First-principles data

With rMS-RPBEl, we obtain for rhombohedral Sc4LiCu2Zn [R-3m] (remark: doubtful: it includes the strain energy of another functional's geometry) a formation energy of -0.18 eV/atom.